{"formula": "Al₇Au₃Sm", "sg": "No. 167", "xc": "DFT-r2SCAN", "B_0 [GPa]": 112}
{"formula": "B₉LiO₁₅Sr", "sg": "No. 161", "xc": "DFT-r2SCAN", "B_0 [GPa]": 43}
{"formula": "Ge₂Si₄Ta₂Ti", "sg": "No. 21", "xc": "MACE-MPA-0 (machine-learned potential)", "B_0 [GPa]": 199}
{"formula": "Zn4Be13S16", "sg": "C2", "xc": "DFT-r2SCAN", "B_0 [GPa]": 79}
{"formula": "PdPtSi₂", "sg": "No. 26", "xc": "PET-MAD-S 1.6 (machine-learned potential)", "B_0 [GPa]": 160}
{"formula": "Mg₂O₄V", "sg": "No. 141", "xc": "r²SCAN+U", "B_0 [GPa]": 169}
{"formula": "W3Ti2Si2C7", "sg": "R3m", "xc": "PET-OMat-S (machine-learned potential)", "B_0 [GPa]": 195}
{"formula": "Rh2S3", "sg": "Pbcn", "xc": "DFT-r2SCAN", "B_0 [GPa]": 161}
{"formula": "α-Cl₂Zn", "observed": "Cl2Zn (low-pressure phase): bulk modulus 15.1 GPa", "xc": "r²SCAN+rVV10", "B_0 [GPa]": 17}
{"formula": "C-type O₃Y₂", "observed": "bulk modulus 145 GPa", "xc": "DFT (LDA)", "B_0 [GPa]": 160}
{"formula": "Nb₂O₉Pb₃Ti", "sg": "No. 164", "xc": "DFT-r2SCAN", "B_0 [GPa]": 188}
{"formula": "Cd₃Hg₃SSe₅", "sg": "No. 8", "xc": "Stillinger-Weber (force field)", "B_0 [GPa]": 54}
{"formula": "NbCoP", "sg": "Pnma", "xc": "DFT-r2SCAN", "B_0 [GPa]": 247}
{"formula": "Ba₆PtRh", "sg": "No. 148", "xc": "DFT-r2SCAN", "B_0 [GPa]": 14}
{"formula": "Y5Ge4", "sg": "C2/m", "xc": "MACE-MPA-0 (machine-learned potential)", "B_0 [GPa]": 69}
{"formula": "AlV₅W₂", "sg": "No. 139", "xc": "DFT-r2SCAN", "B_0 [GPa]": 218}